DFT results

CeCoH6 (space group R-3m) by r2SCAN -> E_VBM − E_VBM(opposite spin) 1.64 eV, energy separation between the spin-up and spin-down conduction band minima 0.09 eV
VRbCs2Cl6 (space group Fm-3m) by r2SCAN+U+rVV10 -> E_VBM − E_VBM(opposite spin) 0.94 eV, energy separation between the spin-up and spin-down conduction band minima 1.15 eV
Cr2Tl3RbCl9 (space group P-3m1) by r2SCAN+U+rVV10 -> E_VBM − E_VBM(opposite spin) 2.13 eV, energy separation between the spin-up and spin-down conduction band minima 1.74 eV
C18H24CuN2O16S2 (space group P-1) by r2SCAN+rVV10 -> E_VBM − E_VBM(opposite spin) 0.43 eV, energy separation between the spin-up and spin-down conduction band minima 0.64 eV
NiMn2Fe3P6O24 (space group P1) by r2SCAN+U -> E_VBM − E_VBM(opposite spin) 0.18 eV, energy separation between the spin-up and spin-down conduction band minima 2.32 eV
Cs2V3O8 (space group P4bm) by r2SCAN+U -> E_VBM − E_VBM(opposite spin) 1.95 eV, energy separation between the spin-up and spin-down conduction band minima 0.04 eV